orthorhombic Al3Pt4Pr2 in Cmce; anisotropic Eliashberg theory in r²SCAN; superconducting transition temperature from anisotropic Eliashberg theory with the r2SCAN functional 1.5 K
hexagonal Ir3Nb2Zr3 in P6_3/mcm; anisotropic Eliashberg theory in r²SCAN; superconducting transition temperature from anisotropic Eliashberg theory with the r2SCAN functional 1.7 K
tetragonal praseodymium tetraboride (PrB4) in P4/mbm; anisotropic Eliashberg theory in r²SCAN; superconducting transition temperature from anisotropic Eliashberg theory with the r2SCAN functional 0.0 K
tetragonal Hf5BN4 in I4/m; anisotropic Eliashberg theory in r²SCAN; superconducting transition temperature from anisotropic Eliashberg theory with the r2SCAN functional 2.3 K